Q: What does PET-OMat-S (machine-learned potential) give for strontium nickel gallium germanide (Sr₂Ni₄GaGe) (P2₁/m, #11) (superlattice, 2/2 stacking)?
A: The volume is 19 Å³/atom.